Calculated properties

We ran PBE on Cs5GdS4 (Cmc2_1, no. 36) and found that its volume of the unit cell is 1828 Å³, its number of atoms in the cell is 40 and its volume per atom is 45.71 Å³.
When Sn3PbSe2S2 (P4/mmm, no. 123) is calculated with PBEsol, the volume of the unit cell (Z = 1) is 204.3 Å³ and the volume per atom is 25.53 Å³.
We ran r2SCAN+rVV10 on K2PdH6 (Fm-3m, no. 225) and found that its volume of the unit cell is 522.4 Å³ and its number of atoms in the cell is 36.
We ran PBEsol on SrAlO3 (Pm-3m) and found that its volume of the unit cell (5 atoms) is 54.36 Å³.
When Rh2VSb (I4/mmm, no. 139) is calculated with r²SCAN, the volume of the unit cell is 121.7 Å³ and the number of formula units Z is 2.
When MgZn4O5 (P63mc) is calculated with r²SCAN, the volume of the unit cell is 237.2 Å³ and the number of formula units Z is 2.
When Li2BaAs2 (P4/mmm, no. 123) is calculated with HSEsol, the volume of the unit cell is 111.9 Å³ and the number of atoms in the cell is 5.
When Ca6Sb2AsP (P2_1/c, no. 14) is calculated with r2SCAN+rVV10, the volume of the unit cell is 619.2 Å³ and the number of formula units Z is 2.
When Ni2Cu2InSn (I4mm, no. 107) is calculated with vdW-DF2, the volume of the unit cell (Z = 2) is 202.6 Å³.
When NaSb(BO3)2 (R-3) is calculated with r²SCAN, the volume of the unit cell (hexagonal axes, 30 atoms) is 320.7 Å³ and the volume per atom is 10.69 Å³.
We ran HSE06 on Sc4As3S (Cmmm, no. 65) and found that its volume of the unit cell is 315.2 Å³ and its number of atoms in the cell is 16.
When MgLa2SiSe6 (R-3, no. 148) is calculated with r²SCAN, the volume of the unit cell (hexagonal axes) is 734.4 Å³ and the number of formula units Z is 3.
We ran r2SCAN+SOC on VRu2Ga (Fm-3m, no. 225) and found that its volume of the unit cell is 213.2 Å³ and its number of formula units Z is 4.
When BaHgSe (P6_3/mmc, no. 194) is calculated with r2SCAN+rVV10, the volume of the unit cell (Z = 2) is 185.6 Å³.
We ran r²SCAN on VCrGa2 (Fm-3m, no. 225) and found that its volume of the unit cell is 233.3 Å³ and its number of atoms in the cell is 16.
We ran r²SCAN on NbW4Si10 (I4/mmm, no. 139) and found that its volume of the unit cell (30 atoms) is 408.9 Å³.
We ran rSCAN on LaScTa2O8 (P2, no. 3) and found that its volume of the unit cell is 153.6 Å³ and its number of atoms in the cell is 12.
We ran MACE-MPA-0 (machine-learned potential) on LaBiO2Te (I4mm, no. 107) and found that its volume of the unit cell is 216.0 Å³, its number of formula units Z is 2 and its volume per atom is 21.60 Å³.
When TaMo7 (Im-3m, no. 229) is calculated with r²SCAN, the volume of the unit cell is 254.6 Å³ and the number of atoms in the cell is 16.
We ran HSE06 on Ni9GeSb2 (P4/mmm, no. 123) and found that its volume of the unit cell (12 atoms) is 143.6 Å³ and its volume per atom is 11.97 Å³.
We ran PBE on wurtzite AlP (P63mc) and found that its volume of the unit cell (Z = 2) is 83.71 Å³.
When NaLiZnSe2 (P3m1) is calculated with MACE-MPA-0 (machine-learned potential), the volume of the unit cell is 108.8 Å³, the number of formula units Z is 1 and the volume per atom is 21.75 Å³.
When YGaCu2Te4 (P2/m, no. 10) is calculated with r2SCAN+D3(BJ)-ATM, the volume of the unit cell is 214.4 Å³ and the number of atoms in the cell is 8.
We ran r²SCAN on Ba4In2AlGaO10 (Imm2) and found that its volume of the unit cell is 558.5 Å³ and its number of formula units Z is 2.